compound, functional, remark, ΔE_v (RbErO2 relative to La2O3) [eV], ΔE_c (RbErO2 relative to La2O3) [eV]
R-3m RbErO2(0001) on P-3m1 La2O3(0001), r2SCAN+rVV10 with HSE06 band edges, 4f levels left out, 3.78, 3.60